Computed values

Within PET-OMAD-S (machine-learned potential), Pb2SiSe4 (P21/c, no. 14) is found to have a volume of the conventional unit cell of 776.8 Å³, a number of atoms in the cell of 28 and a volume per atom of 27.74 Å³.

PoS2 (Fm-3m) was studied in PET-MAD-S 1.6 (machine-learned potential), where its volume of the unit cell (12 atoms) equals 289.6 Å³.

Within PET-OMat-S (machine-learned potential), YNi2Ge2 (yttrium nickel germanide) (I4/mmm, no. 139) is found to have a conventional cell volume of 161.6 Å³ and a number of atoms in the cell of 10.

Within r²SCAN, BaSrGe2O6 (Fm-3m) is found to have a conventional cell volume of 460.8 Å³ and a number of formula units Z of 4.

NiW3B4 (nickel tungsten boride) (Cm, no. 8) was studied in r²SCAN, where its unit cell volume equals 159.9 Å³, its number of formula units Z equals 2 and its volume per atom equals 9.991 Å³.

WPdSi (tungsten palladium silicide) (Cm, no. 8) was studied in r²SCAN, where its cell volume (24 atoms) equals 346.8 Å³.

Within r²SCAN, the Ca-Cu-Bi compound CaCuBi (P63/mmc, no. 194) is found to have a unit cell volume of 149.4 Å³, a number of atoms in the cell of 6 and a volume per atom of 24.89 Å³.

KLiAgI3 (potassium lithium silver iodide) (P21/m, no. 11) was studied in r2SCAN+rVV10, where its conventional cell volume (Z = 2) equals 407.0 Å³.